Formula & Space group & Method & Result \\
\hline
cubic K₃Sb & - & SevenNet-l3i5+D3(BJ) (machine-learned potential) & unit-cell volume 594.4 Å³; number of formula units Z 4 \\
MgInTe2 & R-3m & r²SCAN+rVV10 & unit-cell volume (hexagonal axes, 12 atoms) 336.0 Å³ \\